DFT results

monoclinic Hf2H4Se3S in No. 8 | r2SCAN+D3(BJ) | enthalpy of formation -0.96 eV per atom
Cu3Al(100) deposited on disilicon dinitride oxide (010) | r2SCAN+rVV10 with HSE06 band edges (remark: this method failed a lab check: a barrier's change between two metals on one substrate) | n-type Schottky barrier height 4.45 eV | p-type Schottky barrier height 2.20 eV